- Mn3Pt(111) surface [P-4m2], Mn3Pt termination above Mn3Pt: r²SCAN outward relaxation of surface Mn atoms relative to the slab center 0.04 angstrom, outward relaxation of surface Pt atoms relative to the slab center -0.10 angstrom
- IrPaSi [F-43m]: r²SCAN net magnetization 0.0 Bohr magnetons per atom